Computed values

Crystal	Symmetry	System	Functional	Surface G₀W₀ ionisation potential (IP) [eV]	E$_{vac}$ − E$_{CBM}$ (G0W0, most stable face) [eV]
zinc germanate (Zn$_2$GeO$_4$)	Pnma, orthorhombic	(210) slab	band alignment in G0W0 (on r2SCAN's bands)	9.49	4.64